DFT results

GGA-PBEsol run on La2PF2 (P-3m1) finished: total magnetization = 0.00 μB per formula unit
r²SCAN run on gamma′-Ni3Al (Pm-3m) finished: total magnetization = 0.91 μB per formula unit
PBEsol+SOC run on zincblende MnO (remark: other calculations of this phase find no net moment) finished: total magnetization = 4.98 μB per formula unit
r2SCAN+U run on Ra2CuTeO6 (C2/m) finished: total magnetization = 0.00 μB per formula unit